Cu3HgTe4 (P-43m, No. 215) was studied in r2SCAN+rVV10, where its formation energy from the elements equals 0.00 eV atom⁻¹.

Within r2SCAN+rVV10, KSbBr4 (C2/c, No. 15) is found to have a formation energy from the elements of -1.08 eV atom⁻¹.